| formula | space group | method | remark | result |
|---|---|---|---|---|
| dhcp La | P63/mmc | DFT (PBE) | - | C33 52.2 GPa; C44 14.0 GPa; C66 15.1 GPa |
| ilmenite-type CuVO₃ | R3̄ | r2SCAN+rVV10 | - | mean atomic volume 9.8 Å³ per atom |
| Co1 Ga1 Sn1 | C2/m | DFT (r2SCAN) | - | theoretical E_g (with SOC) 0.00 eV |
| Fe1 Ga1 Mg1 O4 | Imma | r2SCAN+U | - | K/μ 2.26; longitudinal speed of sound 7.72 km/s; v_t 4.07 km/s; average sound velocity 4.55 km/s; Θ_D 617 K; lower limit of lattice thermal conductivity 1.8 W m-1 K-1 |
| ZrF₄·3H₂O | P2₁/c | r2SCAN+rVV10 | - | slope of E_g versus pressure -60.2 meV/GPa; theoretical change in band gap per unit volumetric strain 1.58 eV; theoretical V(∂E_g^dir/∂V) 1.77 eV; bulk modulus 26.1 GPa |
| Ge3 N3 Sc4 Ti2 | C2/c | DFT (r2SCAN) | - | plasma frequency ω_p 2.33 eV; rms Fermi velocity ⟨v_F²⟩^(1/2) 3.12 ×10⁵ m/s; λ × ρ_0 30.8 ×10⁻¹⁶ Ω m²; plasma frequency along the direction where it is lowest 1.72 eV; maximum plasma frequency 2.70 eV; resistivity scaling figure of merit ρλ for the best axis 24.9 ×10⁻¹⁶ Ω m² |
| Mg5Zr2Ta2 | Immm | optB88-vdW | - | theoretical bandgap 0.00 eV |
| tetragonal AgGaSe₂(110)/tetragonal AlInP₂(100) [zincblende (110)], coincidence cell 2 | - | r2SCAN+rVV10 with HSE06 band edges | this method missed its lab check | valence band offset ΔE_v (positive if lower in AlInP₂) 0.09 eV; conduction band offset ΔE_c (positive if lower in AlInP₂) -0.71 eV |
| Au1 Ga5 | C2/m | DFT (r2SCAN) | - | absorption cross section per unit volume of a small sphere in water from 400 to 700 nm 6.1 μm²/μm³; absorption cross section per unit volume of a small sphere in water from 700 to 1350 nm 1.9 μm²/μm³ |
| La3 Ni1 Pd2 Sn3 | P6̄2m | DFT (r2SCAN) | - | average on-site force constant of La 97 N/m; average on-site force constant of Ni 66 N/m; average on-site force constant of Pd 50 N/m; average on-site force constant of Sn 99 N/m |
| As1 Ru1 Ta1 | F4̄3m | PET-OMAD-S (machine-learned potential) | - | longitudinal sound speed in the polycrystalline material 4.528 km/s; isotropic aggregate V_S 2.122 km/s; Debye characteristic temperature from elastic data 275.4 K |
| glassy cobalt-iron-boron (63 at.% Co, 26 at.% Fe and 11 at.% B) | - | DFT (r2SCAN) | a learned potential made the glass | harmonic specific heat at 500 K 0.452 J/(g K); harmonic specific heat at 600 K 0.458 J/(g K) |